crystal; symmetry; case; functional; remark; result
CoNiO2; R-3m; -; SCAN; -; "DOS within ~0.2 eV of EF 0.189 states/eV per atom; mean Fermi velocity ⟨vF⟩ 4.352 10⁵ m/s"
TiWN2; I41/amd; -; MS1; -; DOS within ~0.2 eV of EF 0.517 states/eV per atom
CaYAu2Sn2; P-3m1; on the lattice of CaYCu2Sn2; HSE06; -; DOS within ~0.2 eV of EF 0.387 states/eV per atom
InPdTi6; Pm-3; at 1.5 GPa; AM05; -; DOS within ~0.2 eV of EF 1.284 states/eV per atom
Ba2Zn7Tl; P-4m2; -; vdW-DF-C09; -; DOS within ~0.2 eV of EF 0.647 states/eV per atom
Ni4N; Pm-3m; -1.2% equibiaxial strain in (001); r²SCAN; doubtful: the cells may be in different spin or electronic states, so their differences needn't come from the stated change; "DOS within ~0.2 eV of EF 1.360 states/eV per atom; spin polarization near the Fermi level -64.20 %; largest local spin magnetic moment μ_spin 0.781 μ_B; strain energy 4.081 meV per atom; mean in-plane stress σ∥ (positive = tensile) -5.602 GPa"
Ni5Mn; P-62m; -0.75% equibiaxial strain in (0001); HSE06; -; "DOS within ~0.2 eV of EF 0.368 states/eV per atom; spin polarization near the Fermi level -36.56 %; largest local spin magnetic moment μ_spin 4.023 μ_B"
ZnPt2Y3; P4/mmm; constrained to the Y3Co2Zn lattice; HSE06; -; DOS within ~0.2 eV of EF 0.540 states/eV per atom
ZnSr4; I4/m; -; HSEsol; -; DOS within ~0.2 eV of EF 1.030 states/eV per atom
GaMnSi; I4/mmm; -2% equibiaxial strain in (001); HSE06; -; "DOS within ~0.2 eV of EF 0.230 states/eV per atom; strain energy 12.19 meV per atom; mean in-plane stress σ∥ (positive = tensile) -7.485 GPa"
WNb5Al2; P-4m2; -; PBEsol; -; DOS within ~0.2 eV of EF 1.306 states/eV per atom
ZrHfB4 (11-20); P6/mmm; thickness t = 9.4 Å; optB88-vdW; -; DOS within ~0.2 eV of EF 0.460 states/eV per atom